First-principles data

GaSb–In₀.₀₆₂₅Al₀.₉₃₇₅As₀.₃₁₂₅Sb₀.₆₈₇₅ heterointerface grown on GaSb(001) | HSE06+SOC | ΔEc (In₀.₀₆₂₅Al₀.₉₃₇₅As₀.₃₁₂₅Sb₀.₆₈₇₅ relative to GaSb): 0.300 eV | ΔEv (GaSb relative to In₀.₀₆₂₅Al₀.₉₃₇₅As₀.₃₁₂₅Sb₀.₆₈₇₅): 0.521 eV | theoretical Eg(GaSb): 0.589 eV | theoretical Eg(In₀.₀₆₂₅Al₀.₉₃₇₅As₀.₃₁₂₅Sb₀.₆₈₇₅): 1.41 eV
MoPa₂Si₂ in P4/mbm, no. 127 | DFT-r2SCAN | DOS(EF) (with SOC): 0.93 per eV per atom
Zn3GeF8 in Cm, electrons | r2SCAN+SOC | Seebeck coefficient at 600 K and a carrier concentration of 1e+18 cm⁻³: -679 μV K⁻¹ | Seebeck coefficient at 600 K and a carrier concentration of 1e+19 cm⁻³: -481 μV K⁻¹ | Seebeck coefficient at 600 K and a carrier concentration of 1e+20 cm⁻³: -288 μV K⁻¹ | Seebeck coefficient at 600 K and a carrier concentration of 1e+21 cm⁻³: -106 μV K⁻¹
ZnAgCa in Imm2, no. 44 | DFT-r2SCAN | Ag 4d PDOS per atom integrated over occupied states: 9.9 | Ag 4d-band center vs. EF (occupied states): -5.13 eV | Zn 3d PDOS per atom integrated over occupied states: 10 | Zn 3d-band center vs. EF (occupied states): -7.42 eV